We ran r²SCAN+rVV10 on Gd6NiTe2 (P-62m) and found that its net spin moment is 5.26 μB/atom. We ran Boltzmann equation in PET-MAD, on a structure that the potential relaxed and DFT didn't on HfZrNi2InBi (R3m) (temperature: 300) and found that its wave-like tunneling fraction of κ$_{L}$ at room temperature from the Boltzmann transport equation with a machine learning potential is 1.00 %, its relative contribution of four-phonon processes to the scattering of heat-carrying modes at room temperature, from the Boltzmann transport equation with a machine-learned potential is 4.0 %, its phonon mean free path at 50% cumulative lattice thermal conductivity at room temperature (BTE, machine-learning potential) is 52.1 nm, its lattice thermal conductivity along the a axis at room temperature from the Boltzmann transport equation with a machine learning interatomic potential is 8.65 W/(m K), its lattice thermal conductivity along the b axis at room temperature from the Boltzmann transport equation with a machine-learning potential is 8.65 W/(m K) and its c-axis phonon thermal conductivity κ$_{ph}$ at room temperature (Boltzmann transport equation, MLFF) is 8.01 W/(m K). We ran r²SCAN+rVV10 with HSE06 band edges on Cr(110) deposited on orthorhombic perovskite-structured SrHfO$_{3}$(001) and found that its φ$_{Bn}$ is 1.17 eV. When the vacancy–O complex (V$_\text{C}$–O$_\text{C}$) in 4H-carborundum is calculated with DFT-HSE06, the defect magnetic moment μ in the q = +4 state is 0 μ_B, the defect magnetic moment μ in the q = +2 state is 0 μ_B, the defect magnetic moment μ in the q = +1 state is 1 μ_B, the defect magnetic moment μ in the q = 0 state is 0 μ_B and the defect magnetic moment μ in the q = -1 state is 1 μ_B. We ran DFT-r2SCAN on the titanium gallium antimonide TiGaSb (P4/nmm, tetragonal) and found that its interband part of Im ε(ω) at a photon energy of 3 eV is 23 and its interband part of Im ε(ω) at a photon energy of 5 eV is 12. When CaPt$_{4}$Ag intermetallic (F-43m, cubic) is calculated with PET-OMat-S (machine-learned potential) (remark: without LO-TO splitting), the ω$_{max}$(Γ) is 229 cm-1. We ran r²SCAN+rVV10 shifted to the HSE06 gap on the bismuth manganese selenide Bi$_{6}$MnSe$_{10}$ (R-3m, rhombohedral) and found that its calculated excess of the optical onset over the energy gap is 0.48 eV, its threshold energy for direct absorption of 10 per micrometer is 1.89 eV, its α at 589 nm (direct transitions only) is 18 per μm and its maximum theoretical PV efficiency for a 0.5-micrometer-thick absorber (direct absorption only) is 20.6 %. When ZrGeTe$_{3}$Se (Cmc2$_{1}$, orthorhombic) is calculated with r²SCAN+rVV10, the effective mass of holes in the c direction is 0.46 mₑ, the hole eff. mass (b direction) is 0.61 mₑ and the hole mass along the a-axis is 0.98 mₑ. When VF$_{3}$·2H$_{2}$O (P2$_{1}$/c, monoclinic) is calculated with r²SCAN+U+rVV10, the rigidity modulus is 22.3 GPa, the Young's modulus is 53.9 GPa, the Poisson's ratio ν is 0.21, the density ρ is 2.65 g cm⁻³, the incompressibility K is 28.8 GPa and the universal elastic anisotropy index is 1.3. We ran MS-PBEl on NiCuZnAl (P4mm) (on the lattice of PdCuZnAl) and found that its calculated band gap is 0.00 eV. When LiAg$_{2}$Al intermetallic (Fm-3m, cubic) is calculated with DFT-r2SCAN, the unscreened Drude plasma energy is 8.56 eV, the lowest bulk plasmon energy is 8.13 eV, the plasmonic quality factor −ε$_{1}$/ε$_{2}$ at 633 nm is 6.2, the total solar absorptance of an opaque surface is 18 %, the visible light transmission (VLT) through a 10 nm film is 62 % and the mean imaginary part of the interband dielectric function from 800 to 2500 nm is 13. We ran DFT-r2SCAN on Hf$_{3}$Fe$_{2}$Ga$_{4}$ intermetallic (C2/m, monoclinic) and found that its Fe–Ga nearest-neighbor distance is 2.43 angstrom, its Hf–Fe nearest-neighbor distance is 2.81 angstrom and its Hf–Ga nearest-neighbor distance is 2.83 angstrom. When Y$_{3}$CBiN (P-3m1, trigonal) is calculated with DFT-r2SCAN, the V/N is 20.0 Å^3/atom. We ran DFT-r2SCAN on the niobium iron germanide NbFe$_{6}$Ge$_{6}$ (P6/mmm, hexagonal) and found that its N_4d(E$_{F}$) of Nb in states/(eV·Nb atom) is 1.09, its N_3d(E$_{F}$) of Fe in states/(eV·Fe atom) is 0.65, its N_4s(E$_{F}$) of Ge in states/(eV·Ge atom) is 0.028 and its N_4p(E$_{F}$) of Ge in states/(eV·Ge atom) is 0.16. We ran DFT-r2SCAN on SrPd$_{2}$Au$_{4}$ intermetallic (I4/mmm, tetragonal) and found that its density of states within about 0.2 eV of the Fermi energy is 0.331 states/eV per atom. When amorphous C$_{0.8}$Si$_{0.2}$ (density 3.101 g/cm³) is calculated with r²SCAN+rVV10 (remark: a learned potential made the glass; the glass is under strong stress), the glass-limit thermal conductivity at room temperature from Cahill's formula is 1.8 W/(m K), the high-temperature limit of the Cahill-Pohl minimum thermal conductivity is 3.8 W/(m K), the longitudinal sound velocity is 12.7 km s⁻¹ and the transverse acoustic velocity is 7.48 km s⁻¹. When TiPdAl (P63/mmc) (-1% biaxial strain in the (0001) plane) is calculated with EAM (force field), the V/N is 16.8 Å^3/atom. We ran r²SCAN+rVV10 with HSE06 band edges on a Cr(100) contact to h-BN monolayer and found that its φ$_{Bn}$ is 2.014 eV and its φ$_{Bp}$ is 3.607 eV. We ran DFT-PBEsol on substitutional F on the O site in BaB$_{2}$PbO$_{6}$ (R-3, rhombohedral) (1 out of 24) and found that its substitutional energy is -0.62 eV. When VWCN (Amm2) is calculated with SevenNet-0 (machine-learned potential), the frequency of the lowest Γ-point optical mode (negative values denote imaginary frequencies) is -64.69 cm-1. When MnAg$_{4}$Au$_{4}$ intermetallic (I4/mmm, tetragonal) is calculated with DFT-r2SCAN, the electronic density of states N(E$_{F}$) with SO coupling is 0.31 per eV per atom. When GaCdICl$_{4}$ (C2/m, monoclinic) is calculated with r²SCAN+rVV10, the V$_{zz}$ at the I nucleus is -47.8 ×10²¹ V/m², the I-site field-gradient asymmetry parameter is 0.19, the absolute value of the nuclear quadrupole coupling constant of iodine is 795 MHz and the highest nuclear quadrupole resonance frequency of iodine is 237 MHz. When substitutional Al on the Si site in K2NiF4-type calcium orthosilicate (I4/mmm, tetragonal) is calculated with r²SCAN with HSE06 band edges (remark: further charges may be stable), the zero-phonon line (ZPL) for electron capture at q = 0 is 5.32 eV, the relaxation energy for electron capture in charge state 0 is 0.99 eV, the average phonon energy for electron capture in charge state 0 is 72 meV, the lower bound on the HR factor for electron capture at charge 0 is 13.8, the classical ΔE$_{b}$ for nonradiative electron capture at charge 0 is 4.75 eV and the PL peak position for radiative electron capture by the 0 charge state is 4.33 eV. We ran r²SCAN+rVV10 and r²SCAN on the cadmium beryllium telluride Cd$_{3}$BeTe$_{4}$ (P-43m, cubic) and found that its longitudinal e$_{max}$ is 0.06 C/m², its largest longitudinal piezoelectric charge coefficient is 1.3 pC/N, its highest shear-mode piezoelectric charge coefficient is 2.3 pC/N, its unsigned hydrostatic piezo coefficient d$_{h}$ is 0.0 pC/N, its largest longitudinal open-circuit electric field per unit uniaxial stress is 14.8 mV m/N and its largest squared electromechanical coupling coefficient for thickness vibration is 0.1 %.